First-principles data

CuGaSi2P4 (I-4, #82) / r²SCAN / unit cell volume (16 atoms): 293.8 Å³
SrRu2P2 (Fmmm, #69) / MACE-MPA-0 (machine-learned potential) / unit cell volume (20 atoms): 372.7 Å³ / volume per atom: 18.63 Å³
V3RuTe6 (R-3, #148) / GGA-PBEsol (remark: not the ground state) / cell volume V (hexagonal axes): 673.3 Å³ / number of formula units Z: 3
TaMo (P4/nmm, #129) / EAM (force field) / unit cell volume (4 atoms): 66.61 Å³
rutile-type SiO2 / PET-MAD-S 1.6 (machine-learned potential) / cell volume: 46.75 Å³ / number of atoms in the cell: 6
CuAl2-type Fe2B / GGA-PBEsol / unit cell volume: 104.8 Å³ / number of formula units Z: 4
Al2InGaO6 (R3, #146) / MACE-MPA-0+D3(BJ) (machine-learned potential) / unit cell volume (hexagonal axes): 296.0 Å³ / number of formula units Z: 3 / volume per atom: 9.867 Å³
LiCu3 (I4/mmm, #139) / r²SCAN / unit cell volume: 92.80 Å³ / number of atoms in the cell: 8
Al2Se3 (Imm2, #44) / SevenNet-l3i5 (machine-learned potential) / conventional cell volume (10 atoms): 259.7 Å³ / volume per atom: 25.97 Å³
LaGaBi2 (P2_1/m, #11) / r2SCAN+rVV10 / cell volume (8 atoms): 227.8 Å³ / volume per atom: 28.47 Å³
Zr3AlC (Pm-3m, #221) / LDA / unit cell volume (Z = 1): 87.71 Å³
Zn3Pb5Se4Te4 (Cm) / r²SCAN / conventional cell volume (32 atoms): 1115 Å³
Hf2ZrSiO8 (I-4m2, #119) / PET-OMat-S (machine-learned potential) / volume of the unit cell: 293.8 Å³ / number of atoms in the cell: 24 / volume per atom: 12.24 Å³
TaZr3Ti2N6 (P-3m1, #164) / r²SCAN / unit cell volume (Z = 1): 131.5 Å³
TaVO5 (P21/m) / GGA-PBEsol / unit-cell volume: 180.4 Å³ / number of formula units Z: 2 / volume per atom: 12.89 Å³
Tl2AgFeBr6 (I4/m) / r2SCAN+rVV10 / unit-cell volume: 572.6 Å³ / number of formula units Z: 2
Cd3Zn2Se3S2 (Cm) / Stillinger-Weber (force field) / unit cell volume (20 atoms): 489.1 Å³
NbMo2VS8 (P-6m2, #187) / vdW-DF-cx / unit cell volume: 212.8 Å³ / number of formula units Z: 1
PtNi3 (I4/mmm, #139) / PET-OMat-S (machine-learned potential) / volume of the conventional unit cell: 193.7 Å³ / number of atoms in the cell: 16
Ba2InGa (P4/mmm, #123) / r²SCAN / cell volume: 147.9 Å³ / number of formula units Z: 1 / volume per atom: 36.98 Å³
Sr6Te3S2Se (C2, #5) / GGA-PBEsol / unit cell volume (Z = 2): 764.4 Å³
CaAg2Se2 (P-3m1, #164) / GGA-PBEsol / volume of the unit cell: 111.0 Å³ / number of formula units Z: 1 / volume per atom: 22.20 Å³
HfZr2Ni3PdAs4 (Pm, #6) / r²SCAN / unit cell volume: 182.7 Å³ / number of atoms in the cell: 11
KCaSn2O6 (Cmmm, #65) / SevenNet-0 (machine-learned potential) / unit cell volume: 273.5 Å³ / number of formula units Z: 2 / volume per atom: 13.68 Å³
SrFeOSe (Cmc21) / r²SCAN / volume of the conventional unit cell (16 atoms): 334.1 Å³
Mg2Cl3Br (P3m1, #156) / PBE+D3(BJ) / volume of the unit cell: 138.4 Å³ / number of formula units Z: 1
CdHgSe2 (Pmn21) / Stillinger-Weber (force field) / volume of the unit cell: 223.3 Å³ / number of formula units Z: 2 / volume per atom: 27.91 Å³
GaAlP2 (Cm) / SevenNet-l3i5 (machine-learned potential) / unit cell volume: 500.3 Å³ / number of atoms in the cell: 24
ordered BaSb0.5As1.5Bi (P1, #1) / GGA-PBEsol / unit cell volume: 250.2 Å³ / number of atoms in the cell: 8
HfPd2Al (I4/mmm, #139) / PET-OMAD-S (machine-learned potential) / volume of the conventional unit cell (8 atoms): 128.2 Å³
La3AgN3 (P4/mmm, #123) / BEEF-vdW / unit-cell volume (7 atoms): 132.8 Å³
MgPd2Ag (I4/mmm) / r²SCAN / cell volume (8 atoms): 126.9 Å³